Computed values

monoclinic Mo4Rh3Ir2 (C2/m)
functional: r²SCAN
ε_2 at 3 eV excluding the intraband (Drude) term: 28
ε_2 at 5 eV excluding the intraband (Drude) term: 9.8

monoclinic K3Sb2 (C2/c)
functional: r2SCAN+rVV10
ε_2 at 0.5 eV excluding the intraband (Drude) term: 8.0
ε_2 at 0.75 eV excluding the intraband (Drude) term: 0.96
ε_2 at 1 eV excluding the intraband (Drude) term: 0.12
ε_2 at 1.25 eV excluding the intraband (Drude) term: 0.25
ε_2 at 1.5 eV excluding the intraband (Drude) term: 1.6
ε_2 at 2 eV excluding the intraband (Drude) term: 1.5

trigonal Mg7In2Ga (P3m1)
functional: r²SCAN
ε_2 at 0.5 eV excluding the intraband (Drude) term: 47
ε_2 at 0.75 eV excluding the intraband (Drude) term: 18
ε_2 at 1 eV excluding the intraband (Drude) term: 12
ε_2 at 1.25 eV excluding the intraband (Drude) term: 11
ε_2 at 1.5 eV excluding the intraband (Drude) term: 11
ε_2 at 2 eV excluding the intraband (Drude) term: 66

tetragonal W2Cr (I4/mmm)
functional: r²SCAN
ε_2 at 0.5 eV excluding the intraband (Drude) term: 43
ε_2 at 0.75 eV excluding the intraband (Drude) term: 31
ε_2 at 1 eV excluding the intraband (Drude) term: 23
ε_2 at 1.25 eV excluding the intraband (Drude) term: 25
ε_2 at 1.5 eV excluding the intraband (Drude) term: 32
ε_2 at 2 eV excluding the intraband (Drude) term: 28

orthorhombic Ca2Cu2Al (Immm)
functional: r²SCAN
ε_2 at 3 eV excluding the intraband (Drude) term: 4.0
ε_2 at 5 eV excluding the intraband (Drude) term: 4.6

cubic Lu2RhIr (Fm-3m)
functional: r²SCAN
ε_2 at 0.5 eV excluding the intraband (Drude) term: 122
ε_2 at 0.75 eV excluding the intraband (Drude) term: 71
ε_2 at 1 eV excluding the intraband (Drude) term: 48
ε_2 at 1.25 eV excluding the intraband (Drude) term: 26
ε_2 at 1.5 eV excluding the intraband (Drude) term: 20
ε_2 at 2 eV excluding the intraband (Drude) term: 9.7

tetragonal CaTiTaIr2 (I-4m2)
functional: r²SCAN
ε_2 at 0.5 eV excluding the intraband (Drude) term: 55
ε_2 at 0.75 eV excluding the intraband (Drude) term: 37
ε_2 at 1 eV excluding the intraband (Drude) term: 24
ε_2 at 1.25 eV excluding the intraband (Drude) term: 13
ε_2 at 1.5 eV excluding the intraband (Drude) term: 13
ε_2 at 2 eV excluding the intraband (Drude) term: 12

tetragonal La2ScRh3Ge4 (P-4m2)
functional: r²SCAN
ε_2 at 3 eV excluding the intraband (Drude) term: 10
ε_2 at 5 eV excluding the intraband (Drude) term: 7.8

trigonal Mg10In6Ga (P-31m)
functional: r²SCAN
ε_2 at 3 eV excluding the intraband (Drude) term: 7.6
ε_2 at 5 eV excluding the intraband (Drude) term: 1.4

orthorhombic Ru2GeAs (Pmc21)
functional: r²SCAN
ε_2 at 3 eV excluding the intraband (Drude) term: 17
ε_2 at 5 eV excluding the intraband (Drude) term: 14

β-gold monoselenide (C2/m)
functional: r2SCAN+rVV10
ε_2 at 3 eV excluding the intraband (Drude) term: 5.3
ε_2 at 5 eV excluding the intraband (Drude) term: 13

CaPd4Sn12 (Im-3)
functional: r²SCAN
ε_2 at 0.5 eV excluding the intraband (Drude) term: 135
ε_2 at 0.75 eV excluding the intraband (Drude) term: 89
ε_2 at 1 eV excluding the intraband (Drude) term: 56
ε_2 at 1.25 eV excluding the intraband (Drude) term: 46
ε_2 at 1.5 eV excluding the intraband (Drude) term: 30
ε_2 at 2 eV excluding the intraband (Drude) term: 29

MgPd2Al5 (Immm)
functional: r²SCAN
ε_2 at 3 eV excluding the intraband (Drude) term: 14
ε_2 at 5 eV excluding the intraband (Drude) term: 5.6

Sc5CuAl4 (P4/mmm)
functional: r²SCAN
ε_2 at 3 eV excluding the intraband (Drude) term: 12
ε_2 at 5 eV excluding the intraband (Drude) term: 8.3

tetragonal TiMn2C (P4/nmm)
functional: r²SCAN
ε_2 at 3 eV excluding the intraband (Drude) term: 15
ε_2 at 5 eV excluding the intraband (Drude) term: 10

cubic NbVFe4 (F-43m)
functional: r²SCAN
ε_2 at 0.5 eV excluding the intraband (Drude) term: 87
ε_2 at 0.75 eV excluding the intraband (Drude) term: 61
ε_2 at 1 eV excluding the intraband (Drude) term: 39
ε_2 at 1.25 eV excluding the intraband (Drude) term: 41
ε_2 at 1.5 eV excluding the intraband (Drude) term: 41
ε_2 at 2 eV excluding the intraband (Drude) term: 27

tetragonal Sr2Pt3AgZn4 (P-4m2)
functional: r²SCAN
ε_2 at 0.5 eV excluding the intraband (Drude) term: 66
ε_2 at 0.75 eV excluding the intraband (Drude) term: 43
ε_2 at 1 eV excluding the intraband (Drude) term: 38
ε_2 at 1.25 eV excluding the intraband (Drude) term: 30
ε_2 at 1.5 eV excluding the intraband (Drude) term: 24
ε_2 at 2 eV excluding the intraband (Drude) term: 16

hexagonal La3NiAl3Sn2 (P-62m)
functional: r²SCAN
ε_2 at 3 eV excluding the intraband (Drude) term: 19
ε_2 at 5 eV excluding the intraband (Drude) term: 7.1

VWIr3 (P-1)
functional: r²SCAN
ε_2 at 0.5 eV excluding the intraband (Drude) term: 129
ε_2 at 0.75 eV excluding the intraband (Drude) term: 80
ε_2 at 1 eV excluding the intraband (Drude) term: 59
ε_2 at 1.25 eV excluding the intraband (Drude) term: 47
ε_2 at 1.5 eV excluding the intraband (Drude) term: 42
ε_2 at 2 eV excluding the intraband (Drude) term: 38

Zr2NbGa (P4/mmm)
functional: r²SCAN
ε_2 at 3 eV excluding the intraband (Drude) term: 18
ε_2 at 5 eV excluding the intraband (Drude) term: 7.9

tetragonal Zr8Cu3Ag (P4/mmm)
functional: r²SCAN
ε_2 at 0.5 eV excluding the intraband (Drude) term: 53
ε_2 at 0.75 eV excluding the intraband (Drude) term: 53
ε_2 at 1 eV excluding the intraband (Drude) term: 36
ε_2 at 1.25 eV excluding the intraband (Drude) term: 36
ε_2 at 1.5 eV excluding the intraband (Drude) term: 30
ε_2 at 2 eV excluding the intraband (Drude) term: 22

monoclinic NiZn8Ga2 (C2/m)
functional: r²SCAN
ε_2 at 3 eV excluding the intraband (Drude) term: 16
ε_2 at 5 eV excluding the intraband (Drude) term: 3.3

orthorhombic Mg2In (Immm)
functional: r²SCAN
ε_2 at 3 eV excluding the intraband (Drude) term: 5.1
ε_2 at 5 eV excluding the intraband (Drude) term: 0.87

Ni2InGa (P4/mmm)
functional: r²SCAN
ε_2 at 0.5 eV excluding the intraband (Drude) term: 13
ε_2 at 0.75 eV excluding the intraband (Drude) term: 4.6
ε_2 at 1 eV excluding the intraband (Drude) term: 4.0
ε_2 at 1.25 eV excluding the intraband (Drude) term: 5.5
ε_2 at 1.5 eV excluding the intraband (Drude) term: 9.2
ε_2 at 2 eV excluding the intraband (Drude) term: 16